First-principles data

Within SevenNet-l3i5 (machine-learned potential), Ni₂AlSiGe₂ in P1, triclinic is found to have a cell volume (Z = 2) of 171.2 Å³.

Within DFT-r2SCAN, Sn5Sb2Te8 in I4/mmm is found to have a cell volume of 980.1 Å³ and a number of formula units Z of 2.